optB88-vdW predicts that MoW₃ (space group P4/nmm) has a volume of the conventional unit cell (8 atoms) of 128.8 Å³ and a volume per atom of 16.10 Å³. PBEsol predicts that Mo₂Ba₃O₉ (space group R3̄c) has a volume of the conventional unit cell (hexagonal axes) of 1210 Å³ and a number of atoms in the cell of 84. LDA predicts that Hf₃Te₄ (space group C2/m) has a volume of the conventional unit cell of 348.0 Å³ and a number of atoms in the cell of 14. r2SCAN gives Zn2SnSiAs4 (space group I-4) a volume of the conventional unit cell (16 atoms) of 373.2 Å³ and a volume per atom of 23.33 Å³. HSE06 predicts that thulium oxyselenide (Tm₂O₂Se) (space group P3̄m1) has a volume of the conventional unit cell (Z = 1) of 83.57 Å³ and a volume per atom of 16.71 Å³. HSEsol predicts that ZnMgZr₂Sc₈ (space group I4/mmm) has a volume of the conventional unit cell of 546.3 Å³, a number of atoms in the cell of 24 and a volume per atom of 22.76 Å³. PBE+U predicts that TmEu2Sn5 (space group Cmcm) has a volume of the conventional unit cell (Z = 4) of 906.9 Å³. r2SCAN predicts that RuLa₃N (space group Pnma) has a volume of the conventional unit cell (20 atoms) of 476.4 Å³.